Calculated properties

At the r²SCAN level, fluorite-type BaF<sub>2</sub> shows a cell volume of 241.3 Å³, a number of formula units Z of 4 and a volume per atom of 20.11 Å³.